According to r2SCAN, RaSiCl6 (R-3) has a cell volume (hexagonal axes) of 596.4 Å³ and a number of formula units Z of 3. At the r²SCAN+D3(BJ) level, Nb3PtS8 (niobium platinum sulfide) (#164) shows a unit cell volume (12 atoms) of 234.9 Å³ and a volume per atom of 19.58 Å³. At the HSE06 level, SnCl2F (#139) shows a unit cell volume of 479.1 Å³ and a number of formula units Z of 4. According to LDA, LiNi2Si (lithium nickel silicide) (#225) has a volume of the unit cell of 159.7 Å³ and a number of formula units Z of 4. At the r²SCAN+rVV10 level, In24GeBi22Te (P4mm) shows a conventional cell volume (Z = 1) of 1454 Å³. At the PET-OMAD-S (machine-learned potential) level, In4GaAs2Sb3 (#44) shows a cell volume of 615.3 Å³ and a number of atoms in the cell of 20. According to PET-MAD-S 1.6 (machine-learned potential), MgZn4S5 (magnesium zinc sulfide) (#82) has a volume of the conventional unit cell of 403.2 Å³ and a number of formula units Z of 2. According to r2SCAN, TaFeGe (tantalum iron germanide) (#62) has a volume of the unit cell of 174.4 Å³ and a number of atoms in the cell of 12. According to HSE03, HfTiNb8 (Cmmm) has a volume of the conventional unit cell (20 atoms) of 364.7 Å³. According to PBEsol, SnPbGe2 (tin lead germanide) (#8) has a volume of the unit cell of 238.4 Å³ and a number of atoms in the cell of 8. At the LAK level, BC8 Sn shows a unit cell volume of 563.0 Å³ and a number of atoms in the cell of 16. According to r2SCAN, MoRuCo2 (P4/mmm) has a unit-cell volume of 48.79 Å³ and a number of atoms in the cell of 4. At the HSE06 level, stannite CuZn2InS4 shows a volume of the unit cell of 331.7 Å³, a number of formula units Z of 2 and a volume per atom of 20.73 Å³. At the r²SCAN+D3(BJ) level, KMg4As3 (potassium magnesium arsenide) (#166) shows a volume of the conventional unit cell (hexagonal axes, Z = 3) of 587.8 Å³ and a volume per atom of 24.49 Å³. At the r2SCAN level, PbSnMgTe3 (Imm2) shows a cell volume V (Z = 2) of 376.8 Å³. According to MACE-MPA-0 (machine-learned potential), delta-Pd2Al3 (#164) has a unit cell volume (Z = 1) of 80.91 Å³ and a volume per atom of 16.18 Å³. At the PBE level, CoNiSi4 (cobalt nickel silicide) (#166) shows a volume of the conventional unit cell (hexagonal axes) of 234.2 Å³, a number of formula units Z of 3 and a volume per atom of 13.01 Å³. At the r²SCANh level, Li3PO4 (#121) shows a cell volume V (Z = 2) of 151.1 Å³ and a volume per atom of 9.442 Å³. At the HSE06 level, Ag2InGaSe2Te2 (C2) shows a conventional cell volume of 472.8 Å³ and a number of atoms in the cell of 16. According to r²SCAN+rVV10, BaMgBr4 (I41/a) has a conventional cell volume of 796.8 Å³ and a number of formula units Z of 4. According to SevenNet-0 (machine-learned potential), Y2InGaO6 (yttrium indium gallium oxide) (#187) has a unit cell volume of 137.4 Å³ and a number of formula units Z of 1. According to PBEsol, GaAl3PAs3 (Pm) has a unit-cell volume (8 atoms) of 177.6 Å³. According to r2SCAN, CsLaSTe (R3m) has a cell volume V (hexagonal axes, Z = 3) of 455.1 Å³. At the r2SCAN level, Cd4SnS3Te2 (#107) shows a cell volume V (Z = 2) of 493.7 Å³.